DFT results

Compound, Symmetry, System, Functional, Remark, Result
Ca3GeSi2O9, "P-1, #2", -, DFT (r2SCAN), -, 2p orbital population per O atom (occupied states) 5.2; occupied O 2p band center relative to the valence band maximum -1.92 eV
V2WO6, P42/mnm, -, r²SCAN+U, -, bulk modulus B 226 GPa
TaBeB, I41md, -, "r²SCAN, from the Fermi surface", -, average plasma frequency ω_p 2.18 eV
Rb2SbF5, Cmcm, -, DFT (r2SCAN), has imaginary modes, most negative vibrational frequency of the lattice -17 cm⁻¹; maximum phonon frequency 559 cm⁻¹; maximum ω_LO(Γ) 559 cm⁻¹
SnAuPd14, "Amm2, #38", -, DFT (r2SCAN), -, "plasma frequency 3.58 eV; √⟨v_F²⟩ 2.54 ×10⁵ m/s; product of electrical resistivity ρ and carrier mean free path λ 12.0 ×10⁻¹⁶ Ω m²; ħω_p,min 2.87 eV; largest intraband plasma frequency 3.99 eV; resistivity scaling figure of merit ρλ for the best axis 9.65 ×10⁻¹⁶ Ω m²"
Y6Ru5Au, Immm, -, DFT (r2SCAN), -, real part of the dielectric constant at a wavelength of 633 nm -4.6; dielectric loss factor ε″ at 633 nm wavelength 12
chalcopyrite ZnGeSb2, -, recoil-free γ-ray resonance absorption by antimony-121, r²SCAN+rVV10, -, Sb Mössbauer shift δ (w.r.t. InSb) 0.16 mm/s; antimony nuclear quadrupole coupling e²Qq 12.44 mm/s; EFG tensor eigenvalue V_zz for Sb -28.4 ×10²¹ V/m²; EFG asymmetry (Sb) 0.68
AuCoZr, "Cmcm, #63", -, DFT (r2SCAN), -, EFG tensor eigenvalue V_zz for Zr 2.90 ×10²¹ V/m²; EFG asymmetry (Zr) 0.54; magnitude of e²qQ/h at the Zr site 12.3 MHz; highest NQR transition frequency for Zr 3.52 MHz; EFG tensor eigenvalue V_zz for Co -4.76 ×10²¹ V/m²; EFG asymmetry (Co) 0.36
Ir2TaScSb2, "Pmn21, #31", -, r²SCAN shifted to the HSE06 gap, -, n(0) 3.73; high-frequency dielectric constant ε_∞ 13.9; RI at 589 nm 4.45; long-wavelength birefringence 0.014; birefringence at 589 nm 0.011; photon energy hν at the 1 per micron onset of direct absorption 2.12 eV
ZrZnGa, P-6m2, -, DFT (r2SCAN), -, 4d orbital population per Zr atom (occupied states) 3.4; normalized first moment of the occupied Zr 4d projected density of states about E_F -2.07 eV; 3d orbital population per Zn atom (occupied states) 9.9; normalized first moment of the occupied Zn 3d projected density of states about E_F -7.69 eV; 4s orbital population per Ga atom (occupied states) 1.2; normalized first moment of the occupied Ga 4s projected density of states about E_F -7.27 eV
SnNb2Hf, "P42/mmc, #131", -, DFT-PBEsol, -, shear modulus 37 GPa; Young's modulus 102 GPa
BaHI3O9, "P21/c, #14", H(i), hybrid DFT (HSE06), -, (+1/-1) charge transition level above the VBM 2.96 eV; (+1/-1) charge transition level below the CBM 1.78 eV